Computed values

RPBE run on W3B2 (tungsten boride) (No. 127) (remark: −1.78 eV on another face) finished: *OH adsorption energy ΔE from RPBE = -0.999 eV